r2SCAN predicts that the (0 0 1) surface plane of WV8Ge in No. 88 has a workfunction of 3.74 eV.